Within r2SCAN, K4MgH6 (potassium magnesium hydride) in P4/mnc is found to have a r2SCAN Eg w/o SOC of 2.85 eV.
C14H12BrNO4 in C2 was studied in r2SCAN, where its r2SCAN Eg w/o SOC equals 3.73 eV.
Within r2SCAN, beta-BiKP2Se6 is found to have a r2SCAN Eg w/o SOC of 2.06 eV.
C7H8ClNO3S in Cc was studied in r2SCAN, where its r2SCAN Eg w/o SOC equals 4.25 eV.
Within r2SCAN, K2NHS2O6 (dipotassium imidodisulfate) in C2/c is found to have a r2SCAN Eg w/o SOC of 6.04 eV.
FrCuBr3 in I4/mmm was studied in r2SCAN, where its r2SCAN Eg w/o SOC equals 0.17 eV.
Al2Sr5Si2N8 in Pbcn was studied in r2SCAN, where its r2SCAN Eg w/o SOC equals 3.01 eV.
BaCN2 in R-3m was studied in r2SCAN, where its r2SCAN Eg w/o SOC equals 3.19 eV.